BCo₂Fe₂La in #35
functional: DFT-r2SCAN
volume: 13.6 Å³/atom

BrFe₂I₅ in #1
functional: r2SCAN+U+rVV10
net moment: 0.00 μB/atom

Sm(0001) deposited on body-centered cubic W(110)
functional: r2SCAN+rVV10
work of separation: 3.44 J/m²
shortest distance across: 2.87 Å
contact potential: -1.60 eV

GaNbPt in #194
functional: DFT-r2SCAN
elastic constant (C11): 344 GPa
elastic constant (C12): 160 GPa
elastic constant (C13): 146 GPa
elastic constant (C33): 265 GPa
elastic constant (C44): 47.9 GPa

R-3m PtCoO2(0001) on I23 Bi12SiO20(100)
functional: r2SCAN+rVV10 with HSE06 band edges
remark: this method failed a lab check: a barrier's change between two metals on one substrate
hole barrier: 1.68 eV

FrClO4 in Pnma
functional: DFT-r2SCAN
energy above hull: 20 meV/atom
density: 4.35 g/cm³
formation energy with spin-orbit coupling: -0.722 eV/atom

Ba₈InPd₂Pt in #10
functional: DFT-r2SCAN
states at Fermi level with spin-orbit coupling: 0.59 per eV per atom

Al₃CaFe₂ in #63
functional: DFT-r2SCAN
plasma frequency: 1.66 eV
rms Fermi velocity: 2.11 ×10⁵ m/s
resistivity times mean free path: 41.0 ×10⁻¹⁶ Ω m²
lowest plasma frequency: 1.35 eV
highest plasma frequency: 2.14 eV
resistivity times mean free path along best axis: 28.4 ×10⁻¹⁶ Ω m²

Fe₄Si₃Zr₅ in #5
functional: DFT-r2SCAN
remark: doubtful: it includes the strain energy of another functional's geometry
energy of formation: 0.04 eV/atom

InNa₂PaTe₄ in #10
functional: r2SCAN+rVV10
plasma frequency: 1.71 eV
rms Fermi velocity: 3.27 ×10⁵ m/s
resistivity times mean free path: 60.5 ×10⁻¹⁶ Ω m²
lowest plasma frequency: 0.38 eV
highest plasma frequency: 2.11 eV
resistivity times mean free path along best axis: 40.5 ×10⁻¹⁶ Ω m²

ErGeLi in #189
functional: DFT-r2SCAN
remark: metallic, and in good metals electrons carry most of the heat
bulk over shear modulus: 1.22
longitudinal sound speed: 4.49 km/s
transverse sound speed: 2.81 km/s
mean sound speed: 3.09 km/s
Debye temperature: 341 K
minimum lattice thermal conductivity: 0.77 W/(m K)

K3VO4 in P213
functional: derived from HSE06, and from the study of self-trapping (r2SCAN, with the carrier's self-interaction removed), with any spin-orbit correction
computed band gap, with any spin-orbit shift, less the depth of the self-trapped electron's level: 3.15 eV

FeCSi in C2/m, spins alternating (010) planes
functional: WC
remark: doubtful: it includes the strain energy of another functional's geometry
energy relative to the ferromagnetic start: -26.95 meV per Fe atom

CuPdO2 in Pmmm
functional: DFT-r2SCAN
largest atomic moment: 0.50 μB
magnetisation: 0.00 T
size of the spin polarisation at Fermi level: 0.00 %
lead of parallel spins over the best other order: -30 meV per magnetic atom

Tl2TeI6 in P21/c
functional: BLYP
remark: it relaxed far from the starting structure
energy of formation: -0.41 eV/atom

HfMoS₃Te in #156, 1 GPa
functional: DFT-r2SCAN
density of states within about 0.2 eV of the Fermi level: 0.538 states/eV per atom

Ta3N5 in Cmcm, on the r2SCAN structure
functional: HSE06 with spin-orbit coupling
computed band gap: 2.28 eV

LiRuAl2 in P4/mmm
functional: DFT-r2SCAN
shear modulus: 85.2 GPa
Young's modulus: 201 GPa

Pd₄SiSn in #26
functional: r2SCAN+rVV10
energy of formation: -0.59 eV/atom

strontium iron molybdate (Sr₂FeMoO₆) in #12
functional: r2SCAN+U
log moment slope with log volume: 0.16
hydrostatic bulk modulus: 169 GPa

CdP4 in P21/c
functional: HSE06+SOC
undoped carriers of each sign (600 K): 1.6e+15 per cm³
undoped carriers of each sign (900 K): 1e+17 per cm³

BaCuSe₃Y in #63, at T = 600 K
functional: r2SCAN+rVV10
lattice thermal conductivity within one 100 nm grain (a): 1.4 W/(m K)
lattice thermal conductivity within one 100 nm grain (b): 0.63 W/(m K)
lattice thermal conductivity within one 100 nm grain (c): 0.93 W/(m K)

C3H8ON2 in Fdd2
functional: r2SCAN+rVV10 and r2SCAN
electron Frohlich coupling: 1.84
electron polaron binding: 100 meV
electron polaron mass: 1.3 m_e
hole Frohlich coupling: 3.48
hole polaron binding: 192 meV

CF₂Y₂ in #164
functional: B1WC
computed band gap: 2.01 eV